First-principles data

NaCl-type SnSe; r2SCAN; unit-cell volume (Z = 4) 217.6 Å³; volume per atom 27.20 Å³
RbK2OsO4 [I-4m2]; PBEsol; unit-cell volume 292.2 Å³; number of atoms in the cell 16
Zn2GeO4 [R-3]; vdW-DF-cx; unit-cell volume (hexagonal axes, Z = 18) 1685 Å³
Cu2HgSnS2Se2 [P1]; r2SCAN; unit-cell volume 367.3 Å³; number of atoms in the cell 16; volume per atom 22.96 Å³
WZ InP; Vashishta (force field); unit-cell volume (Z = 2) 103.4 Å³
Sc4AuAg2Cd [R-3m]; BEEF-vdW; unit-cell volume (hexagonal axes, Z = 3) 502.8 Å³
KLi2AuO2 [Imm2]; PBE; unit-cell volume 191.2 Å³; number of formula units Z 2
InGaSb2 [Cm]; PBEsol; unit-cell volume 198.5 Å³; number of formula units Z 2
KNa2BN2 [I4/mmm]; PET-OMat-S (machine-learned potential); unit-cell volume (Z = 2) 187.9 Å³
MoRu3 [Pm-3m]; SevenNet-0 (machine-learned potential); unit-cell volume (4 atoms) 57.89 Å³
FeZnAl2 [P4/mmm]; r2SCAN; unit-cell volume (Z = 1) 52.80 Å³
fcc Sn; GFN1-xTB (tight binding); unit-cell volume 80.54 Å³; number of atoms in the cell 4
CoNiGeSi [Pm]; PBEsol; unit-cell volume 97.95 Å³; number of formula units Z 2
HfReSe3Te [P3m1]; LDA; unit-cell volume (Z = 1) 132.4 Å³; volume per atom 22.07 Å³
SnSi11 [C222]; GFN1-xTB (tight binding); unit-cell volume 412.3 Å³; number of formula units Z 2
InGaSe2 [Pmn2_1]; r2SCAN+rVV10; unit-cell volume 197.1 Å³; number of formula units Z 2; volume per atom 24.64 Å³